crystal & space group & theory & result \\
\hline
SmOBr & No. 129 & r2SCAN+D3(BJ) & unit cell volume (Z = 2) 120.8 Å³; volume per atom 20.14 Å³ \\
CuPS3 & No. 136 & r2SCAN+rVV10 & cell volume (Z = 4) 407.0 Å³ \\
Li2GeO3 & No. 36 & DFT (PBE) & volume of the conventional unit cell (24 atoms) 264.2 Å³; volume per atom 11.01 Å³ \\
Sb4Se3S3 & Pmc21 & r2SCAN+rVV10 & cell volume V 518.2 Å³; number of formula units Z 2; volume per atom 25.91 Å³ \\